Calculated properties

[r2SCAN meta-GGA] Pd4Mg3Sb (R-3m, no. 166): bulk modulus = 112 GPa
[r2SCAN meta-GGA] Nd2ReC2 (Pnma): field gradient Vzz (Re) = -40.9 ×10²¹ V/m², field gradient's asymmetry (Re) = 0.95, quadrupole coupling size (Re) = 1918 MHz, highest NQR line (Re) = 511 MHz
[DFT (PBEsol)] GaIn6P4As3 (R3m, no. 160): volume = 25.8 Å³ per atom
[r2SCAN meta-GGA] Pd2NbTi (P4/mmm, no. 123): states at the Fermi level per eV per atom of its element (Ti 3d) = 1.35, states at the Fermi level per eV per atom of its element (Nb 4d) = 1.62, states at the Fermi level per eV per atom of its element (Pd 4d) = 0.35
[r²SCAN+U] CoHoB5O10 (P21/c, no. 14): other spins edge below the valence band top = 0.09 eV, other spins edge above the conduction band bottom = 2.08 eV
[r2SCAN meta-GGA] TiRhIrAl (F-43m): nearest neighbours (Ir–Al) = 2.64 Å, nearest neighbours (Rh–Al) = 2.64 Å, nearest neighbours (Ti–Rh) = 2.64 Å
[r2SCAN meta-GGA] NbCrN on a Si (001) substrate: interface energy = 0.84 J/m²
[r2SCAN meta-GGA] MnScP (P-62m, no. 189): nearest neighbours (Mn–P) = 2.45 Å, nearest neighbours (Sc–P) = 2.67 Å
[r2SCAN meta-GGA] Au4Ba7O (C2/m, no. 12): field gradient Vzz (O) = 3.05 ×10²¹ V/m², field gradient's asymmetry (O) = 0.87, quadrupole coupling size (O) = 1.89 MHz, highest NQR line (O) = 0.509 MHz
[r2SCAN meta-GGA] CrTi6Sb2 (P-62m, no. 189): net magnetic moment = 0.00 μB per atom
[PBEsol + SOC] Ru3Ta (I4/mmm, no. 139): resistivity at 300 K (a) = 19 μΩ cm, resistivity at 300 K (c) = 28 μΩ cm
[r2SCAN meta-GGA] In2Pd2Ba (I4/mmm, no. 139): resistivity times mean free path along worst axis = 22.9 ×10⁻¹⁶ Ω m²
[r2SCAN meta-GGA] Mg12ScY3 (P4/mmm, no. 123): resistivity times mean free path along worst axis = 14.2 ×10⁻¹⁶ Ω m²
[SCAN] BiCaSbB2O7 (R3, no. 146): hole mass (harmonic mean over directions) = 2.300 m_e
[r2SCAN meta-GGA] AlIr2NbSr (I-4m2, no. 119): mean Bader basin volume (Sr) = 17.3 Å³, mean Bader basin volume (Nb) = 15.6 Å³, mean Bader basin volume (Ir) = 30.0 Å³, mean Bader basin volume (Al) = 7.3 Å³
[r2SCAN meta-GGA] Zr6PdAu5 (C2/m): mean Bader charge (Zr) = 1.47 e, mean Bader charge (Pd) = -1.28 e, mean Bader charge (Au) = -1.51 e